DFT results

LiRhTl₂ in Fm3̄m, no. 225
functional: r2SCAN
ρ: 11.68 g/cm^3
E_hull (compound itself excluded from the hull): 14 meV/atom
atomization energy per atom: 2.94 eV/atom
N(E_F): 0.35 per eV per atom